When YScB4 [Pmmm] is calculated with PET-OMAD-S (machine-learned potential), the bulk modulus K is 165 GPa.
When the mercury cadmium sulfide Hg4CdS5 [C2, #5] is calculated with a fit to the RPA's screening (on r2SCAN's bands), the screening parameter is 1.24 Å⁻¹.
When hexagonal La2O2S [P-3m1] (at 16 GPa) is calculated with GGA-PBEsol (remark: doubtful), the electron effective mass is 0.87 m₀.
We ran HSE06@PBE on a (11-20) slab of potassium platinum carbide K2PtC2 (thickness: approx. 10 Å, indexing: ordered cell, substitution: Rb for outermost K) and found that its calculated minimum vertical band gap is 1.658 eV.
When Ta2RuPtSn2 [P-4m2] is calculated with r²SCAN, the calculated band-gap energy is 0.65 eV.
We ran HSE06 with spin-orbit coupling on PbBaGeI4 [P2/m, #10] and found that its HSE06 band gap including spin–orbit coupling is 0.54 eV and its topologically nontrivial band gap calculated with HSE06 is 0.54 eV.
We ran r²SCAN on PdP2Br4 [Immm, #71] and found that its principal EFG component V_zz at Br is 63.69 10²¹ V/m², its bromine quadrupole asymmetry parameter is 0.13, its ⁷⁹Br NQR frequency is 238.3 MHz and its quadrupole coupling constant (QCC) of bromine-79 is 475.4 MHz.
We ran GGA-PBE on Cs2IrF6 [P-3m1] and found that its site magnetic moment (max.) is 0.50 μ_B, its volume magnetization μ_0M is 0.00 T and its magnetic energy difference ΔE = E_other − E_FM (lowest-energy other order) is -3 meV per magnetic atom.